First-principles data

r²SCAN+U and HSE06 predicts that rutile MnF2 [P42/mnm] has a maximum polar-mode LO frequency ωLO of 495 cm^-1.
r²SCAN with spin–orbit coupling predicts that C6H8FeKN3O10 [P2/c] has a magnetocrystalline anisotropy constant of 0.30 MJ/m³ and a magnetocrystalline energy of 0.56 meV per magnetic atom.
DFT-r2SCAN gives orthorhombic BaSi2 a m*_DOS (electrons) of 1.2 m_0, a 300 K effective density of conduction-band states NC of 3.1e+19 per cm³, a ΔE to next CB of 0.00 eV, a hole mass of 0.67 m_0, a density-of-states mass md* for holes of 1.0 m_0 and an effective DOS Nv (T = 300 K) of 2.6e+19 per cm³.
PBEsol on HSE06 bands with spin–orbit coupling gives valence-band holes in PbS [Pnma] a μ_drift (300 K) of 120 cm²/(V s), a weighted mobility μw at 300 K of 64 cm²/(V s), a diffusivity at 300 K of 3.1 cm²/s, a carrier momentum relaxation time τm at T = 300 K of 25 fs, a percentage of resistivity due to acoustic-phonon scattering, rounded to the nearest 5 percent of 0.00 and a conductivity mass (300 K) of 0.36 m_0.